Within r2SCAN meta-GGA, intermetallic CaPd7Bi2 in I4/mmm is found to have a bare conduction-electron plasma energy Ep of 4.02 eV, a minimum unscreened plasma energy over polarizations of 3.85 eV, a lowest plasmon frequency of 9.11 eV, a −ε1/ε2 at 633 nm of 0.09, an absorptance averaged over the solar spectrum in the opaque limit of 40 % and a VLT (10 nm film) of 23 %.
A neutral vacant S site (Va_S) (next to 3 Zn) in a sheet of zinc thioindate (periodic cell with 28 atoms) was studied in DFT-LDA, where its net μ_spin per cell equals 0.000 Bohr magnetons and its largest atomic spin magnetic moment equals 0.000 Bohr magnetons.
K2BaRhO4 (potassium barium rhodium oxide) in I-4m2 was studied in r2SCAN meta-GGA, where its average volume per atom equals 17.4 Å³ per atom.
Within r2SCAN with spin–orbit coupling, C11H10AgN3O3 in P2/c is found to have a r2SCAN band gap with spin-orbit coupling of 2.84 eV.
Within r2SCAN meta-GGA, CaGa3Ge (calcium gallium germanide) in Cm is found to have a stiffness coefficient c46 of -11.0 GPa.
SrMgSb (strontium magnesium antimonide) in I4/mmm (under 4 GPa pressure) was studied in SOGGA (remark: without LO-TO splitting), where its highest phonon wavenumber at q = 0 (without LO–TO splitting) equals 256 cm^-1.
C12H10N10Zn in P-1 was studied in r2SCAN+rVV10, where its average Zn Bader charge equals 1.27 e, its average C Bader charge equals 0.37 e, its average N Bader charge equals -0.70 e and its average H Bader charge equals 0.13 e.
Within r2SCAN meta-GGA, Zr2N2S in P-3m1 is found to have a mean polar LO phonon energy of 65 meV.
An In dopant on a Cd site (In_Cd) in CdSnAsP in I212121 (at the defect's most favorable μ limit) was studied in r2SCAN+rVV10 with HSE06 band edges, where its formation energy in the +1 charge state with the Fermi level at the valence band maximum equals -0.48 eV and its formation energy in the 0 charge state with the Fermi level at the valence band maximum equals 0.26 eV.
intermetallic YPtAl3 in P21/m was studied in r2SCAN meta-GGA, where its enthalpy of formation equals -0.87 eV/atom.
Within r2SCAN meta-GGA, lanthanum copper oxyselenide in P4/nmm is found to have a mh* (ab plane) of 0.64 m0 and a hole effective mass along [001] of 3.3 m0. Experimentally, LaCuOSe (P4/nmm) has a hole mass of 1.6 m_e (film, 1.7e+21 carriers per cm³, Mg-doped, degenerate, Drude analysis with Hall data, free-carrier absorption).
Within r2SCAN meta-GGA, LaFePdSi2 (lanthanum iron palladium silicide) in I-4m2 is found to have a lanthanum 5d occupation number per atom of 2.3, a DOS-weighted average of E − EF over occupied La 5d states of -2.69 eV, a lanthanum 4f occupation number per atom of 0.2, a DOS-weighted average of E − EF over occupied La 4f states of -2.07 eV, an iron 3d occupation number per atom of 6.7 and a DOS-weighted average of E − EF over occupied Fe 3d states of -2.63 eV.